DFT results

PET-OMAD-S (machine-learned potential) run on KTlF3 (Fm-3m) finished: cell volume V (40 atoms) = 835.7 Å³, volume per atom = 20.89 Å³
PBE run on CsMn3Te4 (P2) finished: cell volume V (Z = 1) = 302.6 Å³
PBEsol run on Fe3Co2 (No. 139) finished: cell volume V (Z = 2) = 109.9 Å³
HSE06 run on TlRbSn2O3 (No. 166) finished: cell volume V (hexagonal axes) = 483.7 Å³, number of atoms in the cell = 21
r2SCAN run on Ga3Al2N5 (R3m) finished: cell volume V (hexagonal axes) = 330.8 Å³, number of formula units Z = 3, volume per atom = 11.03 Å³
PBE run on EuP2N4 (Ama2) finished: cell volume V = 345.5 Å³, number of atoms in the cell = 28
PET-OMAD-S (machine-learned potential) run on Y2PtSi (No. 38) finished: cell volume V (Z = 2) = 173.7 Å³
PET-OMAD-S (machine-learned potential) run on W3Cu2Al4 (No. 12) finished: cell volume V = 255.3 Å³, number of formula units Z = 2, volume per atom = 14.18 Å³
BEEF-vdW run on Hg3AsS4Cl (P63mc) finished: cell volume V = 499.3 Å³, number of atoms in the cell = 18, volume per atom = 27.74 Å³
r2SCAN run on Sc2Se3 (No. 12) finished: cell volume V (20 atoms) = 486.8 Å³, volume per atom = 24.34 Å³
r2SCAN+rVV10 run on Pb3S2Se (No. 15) finished: cell volume V (24 atoms) = 651.4 Å³, volume per atom = 27.14 Å³
HSE06 run on LiIn2BiSe2 (No. 119) finished: cell volume V = 360.4 Å³, number of atoms in the cell = 12
r2SCAN run on YFe3Ge2 (P63/mmc) finished: cell volume V (12 atoms) = 191.4 Å³, volume per atom = 15.95 Å³
PBE run on Be (No. 194) finished: cell volume V = 15.84 Å³, number of atoms in the cell = 2
PBEsol run on Sc3Ni2Ga (No. 123) finished: cell volume V = 97.32 Å³, number of formula units Z = 1
vdW-DF3-opt2 run on Hg2Zn4S3Se3 (P3m1) finished: cell volume V (12 atoms) = 279.8 Å³
r2SCAN+rVV10 run on YPtSb (F-43m) finished: cell volume V (12 atoms) = 282.2 Å³
PET-OMAD-S (machine-learned potential) run on Mg2Pt (No. 140) finished: cell volume V = 223.5 Å³, number of atoms in the cell = 12, volume per atom = 18.63 Å³
r2SCAN run on Li2Mg (No. 139) finished: cell volume V = 121.7 Å³, number of atoms in the cell = 6
r2SCAN run on Pt2TiAl (C2/m) finished: cell volume V (16 atoms) = 239.8 Å³
vdW-DF run on ZrTe2 (No. 164) finished: cell volume V = 101.9 Å³, number of atoms in the cell = 3
r2SCAN+rVV10 run on CH6N2OS (No. 14) finished: cell volume V (Z = 4) = 408.3 Å³, volume per atom = 9.280 Å³
LDA run on AgIn2 (No. 160) finished: cell volume V (hexagonal axes, Z = 3) = 191.2 Å³, volume per atom = 21.24 Å³
PBE+D3 run on HfAg (No. 129) finished: cell volume V = 76.08 Å³, number of atoms in the cell = 4